Q: What does r²SCAN, against HSE06's band edges give for Ga substituting for Ge in InAgGeS4 (space group Pna21, No. 33)?
A: The defect's deepest level, from the nearer band edge is 0.75 eV, the defect's acceptor level, above the valence-band top is 0.75 eV, the defect's classical barrier to capture is 1.88 eV and the peak energy of the acceptor's emission is 1.54 eV.